Computed values

When nickel monoboride (Cmcm) is calculated with r2SCAN+rVV10, the density of states within about 0.4 eV of the Fermi energy is 0.288 states/eV per atom. We ran r2SCAN+rVV10 on LaAgSb2O5 (P21) and found that its average volume per atom is 16.0 Å³ per atom. When Li2LaBiSe3S (Pm) is calculated with GGA-PBEsol, the εs is 36.2. When chlorine replacing oxygen in O3-NaRhO2 is calculated with r2SCAN with HSE06 band edges (remark: further charges may be stable), the PL band width W(300 K) for hole capture by the 0 state is 0.53 eV. When NbMo2C2 (R-3m) is calculated with HSE, the E_f is -0.31 eV per atom. When K3ThU2O9 (P3m1) is calculated with r2SCAN+U, the net spin magnetisation including spin-orbit coupling is 0.94 μB per formula unit. We ran r²SCAN on Zn2SnO4 (P4322) and found that its shear modulus is 65 GPa and its Young's modulus E is 172 GPa. When NiRh3Zn6 (P21/m) is calculated with r²SCAN, the intraband plasma frequency is 4.34 eV, the root-mean-square Fermi velocity is 5.60 ×10⁵ m/s, the ρ0 × λ is 15.8 ×10⁻¹⁶ Ω m², the min. plasma freq. is 3.72 eV, the maximum Drude plasma frequency is 5.14 eV and the best-axis ρλ is 10.8 ×10⁻¹⁶ Ω m². We ran GGA-PBEsol on rubidium tantalate (R-3) and found that its lowest zone-center optical phonon frequency (negative if imaginary) is 81.30 cm^-1, its average high-frequency dielectric constant is 3.614, its static refractive index n(0) averaged over directions is 1.901 and its signed birefringence (nε − nω) is -0.233. We ran PET-OMAD-S (machine-learned potential) on BaNiSe3 (P63/mmc) and found that its lowest zone-center optical phonon frequency (negative if imaginary) is 36.06 cm^-1. When Na2LiPuBr6 (R3) is calculated with r2SCAN+rVV10 shifted to the HSE06 gap, the refractive index in the long-wavelength limit is 1.72, the ion-clamped dielectric constant is 2.96, the RI at 589 nm is 1.74, the double refraction at long wavelengths is 0.006, the Δn at 589 nm is 0.007 and the V-number is 42. When La2PbI2 (R-3m) is calculated with M05-2X, the calculated Eg is 2.75 eV. When amorphous Al65Sc29Si6 oxide is calculated with r²SCAN (remark: a learned potential made the glass), the per-atom formation energy is -3.269 eV per atom. We ran r²SCAN on the (0 0 1) surface of MgGa2V3O8 (C2/m) (top layer Mg, then Ga and, on the other side, top layer Ga, then 4 O) and found that its average surface energy is 1.51 J m-2 and its half the trace of the mean surface stress tensor (tensile positive) is -0.4 N/m. We ran r²SCAN on Y5Pd2Te (I4/mcm) and found that its width of the photon-energy range with hyperbolic dispersion is 0.00 eV and its average interband ε₂ between 800 and 2500 nm is 37. When yttrium titanium oxysulfide (I4/mmm) is calculated with r²SCAN, the εs is 35.0.